1. PtSi2 (space group No. 225): GAM lowest optical phonon frequency at Γ (imaginary shown as negative) 284.1 cm⁻¹